Simulation summary

1. Co8H in P-3m1: r²SCAN unit cell volume 87.30 Å³, number of atoms in the cell 9, volume per atom 9.700 Å³